DFT results

| Crystal | Symmetry | Method | Conventional cell volume [Å³] | Number of formula units Z |
|---|---|---|---|---|
| monoclinic BP₁₅Pd₄₈ | Cm, monoclinic | DFT-r2SCAN | 1861 | 2 |